monoclinic Al1 Ga1 O5 Pt1 [#9] by DFT-r2SCAN => net magnetisation 0.00 μB per formula unit
rhombohedral B24 Hg1 Ti11 [#166] by DFT-r2SCAN => magnetic moment 0.00 μB/formula unit